monoclinic CuCF6 in No. 4; r²SCAN+rVV10; mass density: 3.23 g/cm3; energy above the lowest-energy combination of other phases: 45 meV atom⁻¹; E_coh: 4.07 eV atom⁻¹
Co3IrTe8 in C2/m; r²SCAN+rVV10; Im ε_inter at ħω = 0.5 eV: 34; Im ε_inter at ħω = 0.75 eV: 26; Im ε_inter at ħω = 1 eV: 25; Im ε_inter at ħω = 1.25 eV: 22; Im ε_inter at ħω = 1.5 eV: 18; Im ε_inter at ħω = 2 eV: 20